DFT results

Q: What does r²SCAN give for MgHgZn2Se4 [I-42m]?
A: The magnetic moment is 0.00 μB per formula unit.

Task: estimate the r²SCAN result for GeSiON2 [Cm].
Answer: magnetic moment 0.00 μB per formula unit